Computed values

Q: What does r²SCAN give for PrNiGe [Pnma]?
A: The r2SCAN plasma frequency is 2.87 eV, the r2SCAN resistivity of a square wire of width 8 nm at room temperature is 112.3 μΩ-cm, the phonon-limited resistivity at 77 K from the Ziman formula (r2SCAN) is 24.37 μΩ-cm, the τ_Drude(300 K) is 4.8 fs, the temperature coefficient of the phonon-limited resistivity at room temperature in r2SCAN is 0.347 % per K and the resistivity anisotropy ρ_max/ρ_min (r2SCAN) is 1.44.

Task: estimate the r²SCAN result for ThIr₂Si₂ [P4/nmm].
Answer: r2SCAN plasma frequency 3.62 eV, r2SCAN resistivity of a square wire of width 8 nm at room temperature 52.5 μΩ-cm, phonon-limited resistivity at 77 K from the Ziman formula (r2SCAN) 9.27 μΩ-cm, Drude relaxation time at room temperature (r2SCAN) 6.9 fs, temperature coefficient of the phonon-limited resistivity at room temperature in r2SCAN 0.367 % per K and resistivity anisotropy ρ_max/ρ_min (r2SCAN) 5.49